| Formula | Symmetry | Functional | Result |
|---|---|---|---|
| Sr2AgAuCu2Si4 | C222 | HSE06 | conventional cell volume 376.6 Å³; number of formula units Z 2 |
| cubic MoFeSi | F-43m, #216 | r2SCAN+rVV10 | conventional cell volume (Z = 4) 165.6 Å³ |
| β-ZrNI | - | r2SCAN+rVV10 | conventional cell volume (hexagonal axes) 380.5 Å³; number of atoms in the cell 18 |
| monoclinic Ag2MgHfO4 | C2/c, #15 | r2SCAN | conventional cell volume 432.6 Å³; number of formula units Z 4 |
| RbHgBr3 | Pm-3m | LAK | conventional cell volume 180.2 Å³; number of atoms in the cell 5 |
| orthorhombic Li3La3Pd2PtSi3 | Imm2, #44 | PET-OMAD-S (machine-learned potential) | conventional cell volume 459.9 Å³; number of formula units Z 2 |
| monoclinic NiW2O6 | C2/m, #12 | r2SCAN+U | conventional cell volume 211.9 Å³; number of atoms in the cell 18 |
| In3Al2AsSb4 | I-4m2 | PET-MAD-S 1.6 (machine-learned potential) | conventional cell volume (20 atoms) 623.0 Å³ |